Computed values

r2SCAN gives tetragonal TiTa₂Si₂ in P4/mbm a plasma frequency ω_p of 2.62 eV, a r.m.s. Fermi speed of 4.12 ×10⁵ m/s, a ρ·λ of 31.4 ×10⁻¹⁶ Ω m², a smallest intraband plasma frequency of 2.42 eV, a largest principal plasma frequency of 2.99 eV and a ρ × λ (best axis) of 24.3 ×10⁻¹⁶ Ω m².

r2SCAN gives tetragonal CoNi₅Pt₂ in I4/mmm a plasma frequency ω_p of 6.23 eV, a r.m.s. Fermi speed of 4.08 ×10⁵ m/s, a ρ·λ of 6.79 ×10⁻¹⁶ Ω m², a smallest intraband plasma frequency of 5.67 eV, a largest principal plasma frequency of 6.49 eV and a ρ × λ (best axis) of 6.26 ×10⁻¹⁶ Ω m².

r2SCAN predicts that cubic Fe₆Zn₂B in Fm3̄m has a plasma frequency ω_p of 4.26 eV, a r.m.s. Fermi speed of 4.86 ×10⁵ m/s, a ρ·λ of 14.9 ×10⁻¹⁶ Ω m² and a transport spin polarisation of 79 %.

r2SCAN predicts that hexagonal Sc₂AsTe in P6₃/mmc has a plasma frequency ω_p of 3.25 eV, a r.m.s. Fermi speed of 4.14 ×10⁵ m/s, a ρ·λ of 19.8 ×10⁻¹⁶ Ω m², a smallest intraband plasma frequency of 1.10 eV, a largest principal plasma frequency of 3.90 eV and a ρ × λ (best axis) of 13.8 ×10⁻¹⁶ Ω m².

r2SCAN predicts that YNiGaAl3 in Cmcm has a plasma frequency ω_p of 4.32 eV, a r.m.s. Fermi speed of 6.01 ×10⁵ m/s, a ρ·λ of 17.2 ×10⁻¹⁶ Ω m², a smallest intraband plasma frequency of 2.92 eV, a largest principal plasma frequency of 5.17 eV and a ρ × λ (best axis) of 12.5 ×10⁻¹⁶ Ω m².

r2SCAN gives tetragonal Sc₂Mg₂CuAu₂Zn in P4̄m2 a plasma frequency ω_p of 5.27 eV, a r.m.s. Fermi speed of 5.93 ×10⁵ m/s, a ρ·λ of 11.2 ×10⁻¹⁶ Ω m², a smallest intraband plasma frequency of 5.17 eV, a largest principal plasma frequency of 5.32 eV and a ρ × λ (best axis) of 10.9 ×10⁻¹⁶ Ω m².

r2SCAN predicts that tetragonal Fe₂Rh in I4/mmm has a plasma frequency ω_p of 6.06 eV, a r.m.s. Fermi speed of 5.83 ×10⁵ m/s, a ρ·λ of 9.92 ×10⁻¹⁶ Ω m², a smallest intraband plasma frequency of 6.03 eV, a largest principal plasma frequency of 6.14 eV and a ρ × λ (best axis) of 9.39 ×10⁻¹⁶ Ω m².

r2SCAN gives hexagonal YMg₂Cu₃ in P6₃/mmc a plasma frequency ω_p of 4.68 eV, a r.m.s. Fermi speed of 5.32 ×10⁵ m/s, a ρ·λ of 12.7 ×10⁻¹⁶ Ω m², a smallest intraband plasma frequency of 4.25 eV, a largest principal plasma frequency of 5.43 eV and a ρ × λ (best axis) of 10.3 ×10⁻¹⁶ Ω m².

r2SCAN predicts that Fe5Ni6Ga in Immm has a plasma frequency ω_p of 5.52 eV, a r.m.s. Fermi speed of 4.82 ×10⁵ m/s, a ρ·λ of 10.8 ×10⁻¹⁶ Ω m², a smallest intraband plasma frequency of 5.40 eV, a largest principal plasma frequency of 5.74 eV and a ρ × λ (best axis) of 9.71 ×10⁻¹⁶ Ω m².

r2SCAN gives Y7Ga3N2 in Cmmm a plasma frequency ω_p of 1.98 eV, a r.m.s. Fermi speed of 3.13 ×10⁵ m/s, a ρ·λ of 40.0 ×10⁻¹⁶ Ω m², a smallest intraband plasma frequency of 1.85 eV, a largest principal plasma frequency of 2.23 eV and a ρ × λ (best axis) of 32.7 ×10⁻¹⁶ Ω m².

r²SCAN+rVV10 gives monoclinic La₄SI₅ in C2/m a plasma frequency ω_p of 1.56 eV, a r.m.s. Fermi speed of 3.28 ×10⁵ m/s, a ρ·λ of 81.1 ×10⁻¹⁶ Ω m², a smallest intraband plasma frequency of 0.39 eV, a largest principal plasma frequency of 2.56 eV and a ρ × λ (best axis) of 35.1 ×10⁻¹⁶ Ω m².

r2SCAN gives orthorhombic Ti₃B₃N in Cmcm a plasma frequency ω_p of 2.95 eV, a r.m.s. Fermi speed of 3.32 ×10⁵ m/s, a ρ·λ of 21.0 ×10⁻¹⁶ Ω m², a smallest intraband plasma frequency of 2.33 eV, a largest principal plasma frequency of 3.29 eV and a ρ × λ (best axis) of 17.4 ×10⁻¹⁶ Ω m².

r2SCAN predicts that orthorhombic Hf₅Ru₆Sb in Immm has a plasma frequency ω_p of 2.84 eV, a r.m.s. Fermi speed of 3.49 ×10⁵ m/s, a ρ·λ of 23.4 ×10⁻¹⁶ Ω m², a smallest intraband plasma frequency of 2.23 eV, a largest principal plasma frequency of 3.27 eV and a ρ × λ (best axis) of 17.4 ×10⁻¹⁶ Ω m².

r2SCAN predicts that monoclinic Fe₅Ge₂ in C2/m has a plasma frequency ω_p of 5.08 eV, a r.m.s. Fermi speed of 4.80 ×10⁵ m/s, a ρ·λ of 11.5 ×10⁻¹⁶ Ω m², a smallest intraband plasma frequency of 4.71 eV, a largest principal plasma frequency of 5.40 eV and a ρ × λ (best axis) of 9.83 ×10⁻¹⁶ Ω m².

r2SCAN predicts that La2AlSi2 in Pbam has a plasma frequency ω_p of 2.57 eV, a r.m.s. Fermi speed of 4.05 ×10⁵ m/s, a ρ·λ of 31.6 ×10⁻¹⁶ Ω m², a smallest intraband plasma frequency of 2.27 eV, a largest principal plasma frequency of 2.89 eV and a ρ × λ (best axis) of 23.2 ×10⁻¹⁶ Ω m².

r2SCAN gives orthorhombic Sc₃CoGe₂ in Pnma a plasma frequency ω_p of 1.29 eV, a r.m.s. Fermi speed of 1.66 ×10⁵ m/s, a ρ·λ of 52.0 ×10⁻¹⁶ Ω m², a smallest intraband plasma frequency of 0.90 eV, a largest principal plasma frequency of 1.65 eV and a ρ × λ (best axis) of 33.4 ×10⁻¹⁶ Ω m².

r2SCAN predicts that AuSbO3 in C2/m has a plasma frequency ω_p of 0.40 eV, a r.m.s. Fermi speed of 1.82 ×10⁵ m/s, a ρ·λ of 656 ×10⁻¹⁶ Ω m², a smallest intraband plasma frequency of 0.31 eV, a largest principal plasma frequency of 0.46 eV and a ρ × λ (best axis) of 518 ×10⁻¹⁶ Ω m².

r2SCAN predicts that tetragonal SrPt₂Zn₂ in I4/mmm has a plasma frequency ω_p of 4.93 eV, a r.m.s. Fermi speed of 7.44 ×10⁵ m/s, a ρ·λ of 15.9 ×10⁻¹⁶ Ω m², a smallest intraband plasma frequency of 4.88 eV, a largest principal plasma frequency of 5.03 eV and a ρ × λ (best axis) of 15.1 ×10⁻¹⁶ Ω m².

r²SCAN+rVV10 predicts that BaIrB in P4/nmm has a plasma frequency ω_p of 1.24 eV, a r.m.s. Fermi speed of 2.57 ×10⁵ m/s, a ρ·λ of 85.1 ×10⁻¹⁶ Ω m², a smallest intraband plasma frequency of 1.09 eV, a largest principal plasma frequency of 1.31 eV and a ρ × λ (best axis) of 78.6 ×10⁻¹⁶ Ω m².

r2SCAN gives Mg2NiGe in P63/mmc a plasma frequency ω_p of 4.71 eV, a r.m.s. Fermi speed of 6.08 ×10⁵ m/s, a ρ·λ of 15.4 ×10⁻¹⁶ Ω m², a smallest intraband plasma frequency of 3.22 eV, a largest principal plasma frequency of 5.30 eV and a ρ × λ (best axis) of 13.3 ×10⁻¹⁶ Ω m².

r2SCAN predicts that hexagonal Ti₂Mn₃Al in P6₃/mmc has a plasma frequency ω_p of 1.84 eV, a r.m.s. Fermi speed of 1.56 ×10⁵ m/s, a ρ·λ of 25.3 ×10⁻¹⁶ Ω m², a smallest intraband plasma frequency of 1.77 eV, a largest principal plasma frequency of 1.87 eV and a ρ × λ (best axis) of 25.0 ×10⁻¹⁶ Ω m².

r²SCAN+rVV10 gives orthorhombic BaRhBi₂ in Cmcm a plasma frequency ω_p of 3.06 eV, a r.m.s. Fermi speed of 4.79 ×10⁵ m/s, a ρ·λ of 27.8 ×10⁻¹⁶ Ω m², a smallest intraband plasma frequency of 2.05 eV, a largest principal plasma frequency of 3.81 eV and a ρ × λ (best axis) of 19.5 ×10⁻¹⁶ Ω m².

r²SCAN+rVV10 predicts that tetragonal BaCaZn in P4/nmm has a plasma frequency ω_p of 3.32 eV, a r.m.s. Fermi speed of 4.11 ×10⁵ m/s, a ρ·λ of 19.5 ×10⁻¹⁶ Ω m², a smallest intraband plasma frequency of 2.68 eV, a largest principal plasma frequency of 3.60 eV and a ρ × λ (best axis) of 16.2 ×10⁻¹⁶ Ω m².

r2SCAN gives orthorhombic LaAuZn₂Ga in Imm2 a plasma frequency ω_p of 5.12 eV, a r.m.s. Fermi speed of 6.04 ×10⁵ m/s, a ρ·λ of 12.6 ×10⁻¹⁶ Ω m², a smallest intraband plasma frequency of 5.07 eV, a largest principal plasma frequency of 5.15 eV and a ρ × λ (best axis) of 12.2 ×10⁻¹⁶ Ω m².

r2SCAN predicts that hexagonal Ba₃Sr₃AgIn₂ in P6̄2m has a plasma frequency ω_p of 1.81 eV, a r.m.s. Fermi speed of 2.69 ×10⁵ m/s, a ρ·λ of 46.8 ×10⁻¹⁶ Ω m², a smallest intraband plasma frequency of 1.38 eV, a largest principal plasma frequency of 2.45 eV and a ρ × λ (best axis) of 29.2 ×10⁻¹⁶ Ω m².

r2SCAN gives monoclinic Y₆ScAl₂ in C2/m a plasma frequency ω_p of 1.71 eV, a r.m.s. Fermi speed of 2.04 ×10⁵ m/s, a ρ·λ of 38.2 ×10⁻¹⁶ Ω m², a smallest intraband plasma frequency of 1.09 eV, a largest principal plasma frequency of 2.35 eV and a ρ × λ (best axis) of 22.7 ×10⁻¹⁶ Ω m².

r2SCAN gives tetragonal Zr₁₀MoBi₅ in I422 a plasma frequency ω_p of 2.20 eV, a r.m.s. Fermi speed of 2.25 ×10⁵ m/s, a ρ·λ of 25.5 ×10⁻¹⁶ Ω m², a smallest intraband plasma frequency of 1.48 eV, a largest principal plasma frequency of 3.19 eV and a ρ × λ (best axis) of 12.9 ×10⁻¹⁶ Ω m².

r2SCAN predicts that Hf2AgZn in P4mm has a plasma frequency ω_p of 3.67 eV, a r.m.s. Fermi speed of 5.63 ×10⁵ m/s, a ρ·λ of 21.6 ×10⁻¹⁶ Ω m², a smallest intraband plasma frequency of 3.30 eV, a largest principal plasma frequency of 3.85 eV and a ρ × λ (best axis) of 19.2 ×10⁻¹⁶ Ω m².

r2SCAN predicts that orthorhombic Sr₂Ni₃P₃ in Immm has a plasma frequency ω_p of 3.07 eV, a r.m.s. Fermi speed of 3.80 ×10⁵ m/s, a ρ·λ of 21.5 ×10⁻¹⁶ Ω m², a smallest intraband plasma frequency of 1.96 eV, a largest principal plasma frequency of 3.70 eV and a ρ × λ (best axis) of 14.5 ×10⁻¹⁶ Ω m².